First-principles data

r2SCAN gives Ta5AuS (F-43m) a ħω_p (intraband, unscreened) of 1.87 eV, a first (lowest) plasmon energy of 21.38 eV, an opaque-surface solar absorptance α_sol of 45 %, a T_vis of a 10 nm film of 22 % and an average interband ε₂ between 800 and 2500 nm of 41.

r2SCAN gives monoclinic F7 Hg1 K3 (Cm) an E_hull of 44 meV atom⁻¹, a cohesive energy of 2.96 eV per atom, a crystal density of 3.92 g cm⁻³ and an E_form (SOC) of -2.134 eV per atom.